{"formula": "gamma-O₂Te", "xc": "r²SCAN", "magnetic moment per formula unit [μB]": 0.00}
{"formula": "K₃O₈V₃", "sg": "P3̄m1, trigonal", "xc": "r²SCAN+U+rVV10", "magnetic moment [μB per formula unit]": 0.00}
{"formula": "Cu₄O₈Th", "sg": "I4/mmm, tetragonal", "xc": "r²SCAN", "total magnetic moment [μB per formula unit]": 0.00}
{"formula": "Lu6WO12", "sg": "R-3", "xc": "HSE06", "net moment per formula unit [μB]": 0.00}
{"formula": "PuTe2", "sg": "P4/nmm", "xc": "r²SCAN+rVV10", "net magnetic moment [μB per formula unit]": 5.14}
{"formula": "Ba2NiO4", "sg": "I4/mmm", "xc": "r²SCAN+U", "magnetic moment per formula unit [μB]": 0.00}
{"formula": "BaFeNiO₈P₂", "sg": "R3, rhombohedral", "xc": "PBEsol", "remark": "another spin order may be lower", "net magnetisation per formula unit [Bohr magnetons]": 6.00}
{"formula": "Ca3V2O8", "sg": "C2/m", "xc": "r²SCAN", "magnetic moment [μB per formula unit]": 0.00}
{"formula": "Cr2SbFeO6", "sg": "R3", "xc": "r²SCAN", "remark": "another spin order may be lower", "magnetic moment [μB/formula unit]": 9.67}
{"formula": "Ca4Al6O13", "sg": "I-43m", "xc": "r²SCAN", "net magnetic moment [μB/formula unit]": 0.00}
{"formula": "CuSi₂", "sg": "I4̄m2, tetragonal", "xc": "r²SCAN", "total spin moment per formula unit [μB]": 0.00}
{"formula": "β-CdIn₂Se₄", "sg": "I4̄, tetragonal", "xc": "r²SCAN+rVV10", "total moment μ_tot [μB per formula unit]": 0.00}
{"formula": "Bi₂O₇Te₂", "sg": "C2/m, monoclinic", "xc": "r²SCAN", "net moment [μB/formula unit]": 0.00}
{"formula": "B₄V₃", "sg": "P4̄m2, tetragonal", "xc": "r²SCAN", "total magnetic moment [μB per formula unit]": 0.00}
{"formula": "Co₉CuFe₆", "sg": "Pm3̄m, cubic", "xc": "r²SCAN", "total spin moment [μB/formula unit]": 34.11}
{"formula": "GaNaSb₄", "sg": "C2, monoclinic", "xc": "r²SCAN+rVV10", "magnetic moment per formula unit [μB]": 0.00}
{"formula": "Ca2MnI6", "sg": "P-31m", "xc": "rev-vdW-DF2+SOC", "remark": "another spin order may be lower", "total spin moment [μB/formula unit]": 5.00}
{"formula": "CuHgCl4", "sg": "P-4m2", "xc": "PBE+D3(BJ)", "remark": "doubtful; another spin order may be lower", "net magnetisation per formula unit [Bohr magnetons]": 0.99}
{"formula": "O₁₄PdPt₃Sc₄", "sg": "R3̄m, rhombohedral", "xc": "r²SCAN", "net magnetic moment [μB per formula unit]": 0.00}
{"formula": "Au₄Cd₂K", "sg": "I4/mmm, tetragonal", "xc": "r²SCAN", "magnetic moment per formula unit [μB]": 0.00}
{"formula": "Ag₂CaS₄W", "sg": "P3, trigonal", "xc": "r²SCAN", "net moment per formula unit [μB]": 0.00}
{"formula": "Al₂FeLaO₆", "sg": "Fm3̄m, cubic", "xc": "WC", "remark": "not the ground state", "total moment μ_tot [μB per formula unit]": 4.96}
{"formula": "GeTa₂V₃", "sg": "P6₃/mmc, hexagonal", "xc": "r²SCAN", "net magnetisation per formula unit [Bohr magnetons]": 0.00}
{"formula": "Cr3Se4", "sg": "C2/m", "xc": "PBE", "total spin moment [μB/formula unit]": 10.00}